In1 Na1 Te4 Zn2 [I$\bar{4}$2m] was studied in r²SCAN+rVV10, where its density equals 4.99 g/cm³, its energy above competing phases equals 59 meV/atom and its cohesive energy equals 2.72 eV/atom.

Within DFT-r2SCAN, the Bi1 In1 Te2(11$\bar{2}$0) surface [R3m] (13.1 Å film) is found to have a surface ionization energy of 4.66 eV.